DFT results

DFT (r2SCAN) predicts that KTlH2F4 (I422) has a volume of the unit cell of 230.9 Å³, a number of atoms in the cell of 16 and a volume per atom of 14.43 Å³.